Simulation summary

Ge₂CO₆ in #21
functional: MACE-MPA-0+D3(BJ) (machine-learned potential)
volume of the unit cell: 238.0 Å³
number of atoms in the cell: 18

Mn₄N₃ in #12
functional: r2SCAN
volume of the unit cell: 143.8 Å³
number of formula units Z: 2